DFT results

Task: estimate the r²SCAN result for the 193Ir Mössbauer spectrum of MgFeIrO6 (P-31c).
Answer: Ir Mössbauer shift δ (w.r.t. Ir metal) 1.38 mm/s